First-principles data

Q: What does r2SCAN with HSE06's opening give for amorphous SiO2/largely crystalline HfO2 with an oxide layer of 75% Mo and 25% Sc (remark: a learned potential made the glass)?
A: The computed VBM-to-CBM gap of the slab is 3.208 eV.